Computed values

NbW3Mo in Fmm2, at 4 GPa
functional: PET-OMat-S (machine-learned potential)
volume: 16.2 Å³ per atom

orthorhombic CaCsI3 in Pnma, orthorhombic
functional: r2SCAN+rVV10
bulk over shear modulus: 2.31
longitudinal sound speed: 2.62 km/s
transverse sound speed: 1.37 km/s
mean sound speed: 1.53 km/s
Debye temperature: 129 K
minimum lattice thermal conductivity: 0.24 W/(m K)

alluaudite-type NaMnFe2P3O12
functional: r2SCAN+U
elastic constant (C46): 5.7 GPa

LiMgAsO4 in Pnma, at 300 K
functional: r²SCAN
cubic forces at classical thermal displacements percent of harmonic: 15
four phonon percent of heat carrying phonons scattering: 16
tunnelling percent of conductivity: 16

KNbO3/LaScO3 on SrZr0.5Sn0.5O3(001)
functional: a dielectric-dependent hybrid + spin-orbit coupling
remark: this method failed a lab check: barrier for electrons
electron barrier from the first layer into the second: 3.058 eV

Ti2Pd2InBi in I-42d, (211) surface, ending in half a plane of TiIn over Pd and TiIn
functional: r²SCAN
work function: 4.01 eV

Sc3InS6 in R3, electrons
functional: r2SCAN + spin-orbit coupling
highest power factor over relaxation time (300 K): 18 ×10¹⁰ W/(m K² s)
highest power factor over relaxation time (600 K): 34 ×10¹⁰ W/(m K² s)
highest power factor over relaxation time (900 K): 42 ×10¹⁰ W/(m K² s)

SnPbTl2Cl6 in P21/c, monoclinic
functional: r2SCAN+rVV10
nearest neighbours (Sn–Cl): 2.81 Å
nearest neighbours (Pb–Cl): 2.86 Å
nearest neighbours (Tl–Cl): 3.10 Å

BiHSe2O6 in Cc, monoclinic, Mg substituting for Bi (MgBi)
functional: r2SCAN+rVV10 with HSE06 band edges
remark: further charges may be stable
transition level above valence band (0/-1): 1.14 eV
transition level below conduction band (0/-1): 3.74 eV

InNiZr2 in P4/mmm, tetragonal
functional: PET-OMat-S (machine-learned potential)
shear modulus (Hill average): 25.77 GPa
Young's modulus (Hill average): 71.41 GPa
elastic constant C11: 127.2 GPa
elastic constant C12: 89.31 GPa
elastic constant C13: 94.14 GPa
elastic constant C33: 127.3 GPa

TcTlCsCl6 in P-31c, trigonal
functional: r2SCAN+rVV10
distance to the next valence band of its spin: 0.00 eV

Ir2Si in Fm-3m, cubic
functional: r²SCAN
bulk modulus: 277 GPa

Cs2GeCl6 in Fm-3m, interstitial Ge
functional: HSE06
remark: further charges may be stable
transition level above valence band (+4/+2): 1.97 eV
transition level below conduction band (+4/+2): 1.50 eV
transition level above valence band (+2/0): 2.62 eV
transition level below conduction band (+2/0): 0.84 eV

VBa24Si7O40 in I-4m2, tetragonal
functional: r2SCAN0
density: 5.82 g/cm³
energy above competing phases: 1 meV/atom

Ga12ZnAg3 in P4/mmm, tetragonal
functional: r²SCAN
nearest neighbours (Ag–Ga): 2.88 Å
nearest neighbours (Ga–Ga): 2.88 Å
nearest neighbours (Zn–Ga): 2.88 Å

NpMnBr5 in C2/c, monoclinic
functional: r2SCAN+U+rVV10 shifted to the HSE06 gap
refractive index at long wavelengths: 1.79
electronic permittivity: 3.22
refractive index at 589 nm: 1.83
birefringence at long wavelengths: 0.059
birefringence at 589 nm: 0.070
Abbe number: 29